Calculated properties

Task: estimate the r2SCAN result for InGa3O6 (indium gallium oxide) (space group R-3, No. 148).
Answer: unit cell volume (hexagonal axes) 328.5 Å³, number of formula units Z 3 and volume per atom 10.95 Å³

Q: What does r2SCAN+SOC give for La2Zn2PSbO2 (space group P4mm, No. 99)?
A: The unit cell volume is 158.1 Å³ and the number of formula units Z is 1.

Q: What does LDA give for the Ta-Nb-W-Mo compound TaNbWMo (space group F-43m, No. 216)?
A: The unit cell volume is 256.9 Å³ and the number of atoms in the cell is 16.

Q: What does r2SCAN give for the Sc-Au-In compound Sc3Au2In (space group P-3m1, No. 164)?
A: The unit cell volume (6 atoms) is 121.3 Å³.

Q: What does r2SCAN give for CoRuSiP (space group Pmn21, No. 31)?
A: The unit cell volume (8 atoms) is 99.20 Å³.

Q: What does LDA+U give for Ca2ZnO3 (calcium zinc oxide) (space group Immm, No. 71)?
A: The unit cell volume (Z = 2) is 141.1 Å³ and the volume per atom is 11.76 Å³.

Q: What does r2SCAN give for GdNbO4 (gadolinium niobium oxide) (space group C2/c, No. 15)?
A: The unit cell volume is 304.7 Å³ and the number of formula units Z is 4.

Task: estimate the r2SCAN result for NaCdP (sodium cadmium phosphide) (space group P63/mmc, No. 194).
Answer: unit cell volume (6 atoms) 135.4 Å³ and volume per atom 22.57 Å³

Task: estimate the MACE-MPA-0 (machine-learned potential) result for the Ti-Ta-Al compound TiTaAl4 (space group Imma, No. 74).
Answer: unit cell volume 381.4 Å³ and number of atoms in the cell 24

Q: What does r2SCAN+D4 give for Sb4Te2Se (space group R-3m, No. 166)?
A: The unit cell volume (hexagonal axes, 21 atoms) is 658.1 Å³ and the volume per atom is 31.34 Å³.

Q: What does PET-OMat-S (machine-learned potential) give for Co4CuSe8 (space group F-43m)?
A: The unit cell volume (52 atoms) is 986.7 Å³ and the volume per atom is 18.98 Å³.

Q: What does PBEsol give for ε-Cu3Sn (space group Pmmn)?
A: The unit cell volume (Z = 2) is 110.6 Å³.

Task: estimate the r2SCAN result for the In-Co-Ni-Sn compound In2CoNiSn2 (space group R3m, No. 160).
Answer: unit cell volume (hexagonal axes, Z = 3) 349.6 Å³

Task: estimate the r2SCAN result for B19 VPt.
Answer: unit cell volume 56.20 Å³ and number of formula units Z 2

Q: What does BLYP give for EuCdGeS4 (space group Ama2, No. 40)?
A: The unit cell volume is 740.6 Å³ and the number of atoms in the cell is 28.

Task: estimate the PBEsol result for NbCd2Ag (space group P4/mmm).
Answer: unit cell volume 72.35 Å³ and number of formula units Z 1